Rb2Te2 [Pbam, orthorhombic]; r2SCAN+rVV10 with independent particles and HSE06's gap, at long wavelengths; long-wave birefringence by independent particles 0.516; long-wave refractive index by independent particles 2.29
AlCr3RhO12 [R-3, rhombohedral]; r2SCAN+U with independent particles and r2SCAN+U's gap, at long wavelengths; long-wave birefringence by independent particles 0.070; long-wave refractive index by independent particles 2.62
TeSe5 [C2]; r2SCAN with independent particles and HSE06's gap, at long wavelengths; long-wave birefringence by independent particles 0.946; long-wave refractive index by independent particles 4.33
Ba2ZrSbO6 [R3, rhombohedral]; r2SCAN with independent particles and HSE06's gap, at long wavelengths; long-wave birefringence by independent particles 0.025; long-wave refractive index by independent particles 2.13